First-principles data

Compound & Space group & Functional & Remark & Result \\
\hline
La4Rh4AlIn & C2/m & SevenNet-l3i5 (machine-learned potential) & - & unit cell volume 463.7 Å³; number of formula units Z 2 \\
YGaCO & P6$_3$mc, #186 & PBEsol & - & unit cell volume (8 atoms) 107.6 Å³ \\
LaZn12 & I4/mmm & r2SCAN & - & unit cell volume 408.7 Å³; number of formula units Z 2 \\
ZrO$_2$ & P$\bar{3}$m1, #164 & r2SCAN+rVV10 & - & unit cell volume 42.00 Å³; number of atoms in the cell 3; volume per atom 14.00 Å³ \\
Sc$_6$Si$_2$GeSe$_3$ & C2/m, #12 & PET-OMat-S (machine-learned potential) & - & unit cell volume (24 atoms) 499.1 Å³; volume per atom 20.80 Å³ \\
Ce$_2$SnS$_5$ & Pbam, #55 & CHGNet 0.3.0 (machine-learned potential) & doubtful: it relaxed to a cell whose proportions differ from the given one's by over 8% & unit cell volume (16 atoms) 357.6 Å³ \\
NiInSn & Ima2, #46 & HSE12s & - & unit cell volume 219.5 Å³; number of formula units Z 4; volume per atom 18.29 Å³ \\
Li2MoO3(TeO3) & P21/c & PBE0 & - & unit cell volume 490.8 Å³; number of formula units Z 4; volume per atom 12.27 Å³ \\